Simulation summary

C6H8BrN (Pnma) was studied in r2SCAN+rVV10, where its abs(CQ) for Br equals 48.1 MHz and its highest NQR transition frequency for Br equals 24.4 MHz.